First-principles data

We ran vdW-DF-cx on AuRb4Br3 (Cmmm) (lattice parameters set to Cs4AuBr3 values) and found that its lowest optical phonon frequency at Γ (imaginary shown as negative) is 29.12 cm^-1.

When CaC4Se4 (I41/amd) is calculated with DFT-PBEsol (remark: doubtful), the average high-frequency dielectric constant is 8.487 and the n∞ (orientational average) is 2.913.

When chromium diarsenide (CrAs2) (Pnnm) (parallel spins) is calculated with HSE12s, the computed VBM–CBM gap is 0.0 eV.

We ran PBEsol0 on MgZn5Se2Te4 (P3m1) and found that its computed VBM–CBM gap is 2.3 eV.

When Pt4Fe3V2 (C2/m) is calculated with DFT-r2SCAN, the elastic constant C44 is 145 GPa, the elastic constant C55 is 80.4 GPa, the elastic constant C66 is 132 GPa, the elastic constant C15 is 21.8 GPa, the elastic constant C25 is 11.7 GPa and the elastic constant C35 is -37.6 GPa.

We ran GLLB-SC on CoNaCs2C6N6 (Fm-3m) (+3.6% (001) biaxial strain) (remark: doubtful) and found that its average electron effective mass is 7.76 mₑ.

We ran r2SCAN with spin–orbit coupling on p-type conduction in VCuK2S4 (Fddd) (remark: The undoped crystal's own electrons and holes change the coefficient by 10 μV/K or more up to 10¹⁸ per cm³ at 900 K, and the second set's often at heavier doping and lower temperature too. Those values hang on the gap, and on giving electrons and holes the same relaxation time. r2SCAN usually makes a gap too narrow. HSE06 gives these bands a gap of 2.29 eV) and found that its thermopower S with 1e+18 carriers/cm³ at 600 K is 752 uV/K, its thermopower S with 1e+19 carriers/cm³ at 600 K is 554 uV/K, its thermopower S with 1e+20 carriers/cm³ at 600 K is 357 uV/K and its thermopower S with 1e+21 carriers/cm³ at 600 K is 168 uV/K.

We ran PBEsol+DMFT on Sn2Ag3Co3 (P-4m2) and found that its maximum dynamically screened moment of a d shell in the paramagnetic state is 0.761 Bohr magnetons, its maximum equal-time d-shell moment is 1.528 Bohr magnetons and its QP mass enhancement is 1.989.